compound & space group & case & method & calculated Kane energy at the minimum direct band gap [eV] \\
\hline
orthorhombic NaGaAs$_4$ & Pnma & gap: G0W0, wavelength: 589, thickness: 30 & r2SCAN+rVV10 & 0.00 \\
stannite CuZn$_2$InSe$_4$ & - & - & r2SCAN+rVV10 & 4.82 \\